DFT results

[HSE06] (010)-oriented ordered Mg0.75Zn0.25O surface (Cm, No. 8), thickness t = 6.6 Å: surface energy = 1.3 J/m2
[r²SCAN] (110)-oriented Mn5Ga6 surface (C2/m, No. 12): surface energy = 1.3 J/m2
[r²SCAN] (20-1)-oriented TaSb2 surface (C2/m, No. 12), outermost layer Sb, subsurface Sb and Ta: surface energy = 0.8 J/m2
[r²SCAN] (001)-oriented Sc2Zr surface (C2/m, No. 12): surface energy = 1.4 J/m2
[PBEsol+D3] (001)-oriented CsHg2GaTe4 surface (I222, No. 23), thickness t = 4.7 Å (remark: doubtful: it includes the strain energy of another functional's geometry): surface energy = 0.3 J/m2
[r2SCAN+rVV10] (0001)-oriented InSnNb2S4 surface (P3m1, No. 156): surface energy = 0.2 J/m2
[r²SCAN] (10-17)-oriented LaScO3 surface (R3c, No. 161): surface energy = 1.4 J/m2
[r²SCAN] (310)-oriented LuZr2NiPt2Sn2Bi surface (C2221, No. 20), nonmagnetic calculation: surface energy = 1.7 J/m2
[r²SCAN] (010)-oriented PdF4 surface (Fdd2, No. 43): surface energy = 0.4 J/m2
[LDA] (110)-oriented Ir2PtNiAl4 surface (P4mm, No. 99), thickness t = 10.4 Å (remark: doubtful: it includes the strain energy of another functional's geometry): surface energy = 2.0 J/m2
[LDA] (001)-oriented CrPd2Au6 surface (C2/m, No. 12), thickness t = 12.1 Å (remark: not the ground state; doubtful: it includes the strain energy of another functional's geometry): surface energy = 1.8 J/m2
[r²SCAN] CaRhZn (Pnma), (110) surface, 11.1 Å film: surface energy = 1.3 J/m2
[r²SCAN] (010)-oriented Y3Pt2Ge3 surface (Cmcm, No. 63): surface energy = 1.1 J/m2
[r2SCAN+rVV10] (110)-oriented ordered Mg0.25Hg0.75Te surface (P-43m, No. 215): surface energy = 0.3 J/m2
[GGA-PBEsol] (110)-oriented HfRhCoGa surface (F-43m, No. 216), thickness t = 4.3 Å: surface energy = 1.8 J/m2
[rev-vdW-DF2] (111)-oriented ordered W0.5Mo0.5 surface (Fd-3m, No. 227), thickness t = 14.5 Å (remark: doubtful: it includes the strain energy of another functional's geometry): surface energy = 3.7 J/m2
[GGA-PBEsol] ScHf (P-6m2), (10-12) surface: surface energy = 1.7 J/m2
[r2SCAN+rVV10] BaIBr (Pnma), (201) surface: surface energy = 0.4 J/m2
[r2SCAN+SOC] MoIr (P4/mmm), (110) surface, 5.8 Å film: surface energy = 3.4 J/m2
[r²SCAN] Li2Ca2NdLuF12 (P3), (10-11) surface: surface energy = 0.8 J/m2
[r²SCAN] (120)-oriented Ag2GeO3 surface (P212121, No. 19): surface energy = 0.6 J/m2
[GGA-PBEsol] (10-13)-oriented NdThNi4 surface (P6/mmm, No. 191), nonmagnetic calculation: surface energy = 1.5 J/m2
[r²SCAN] (0001)-oriented Li2ZrN2 surface (P-3m1, No. 164): surface energy = 0.5 J/m2
[r²SCAN] Al4Ge3O12 (C2/m), (201) surface: surface energy = 1.2 J/m2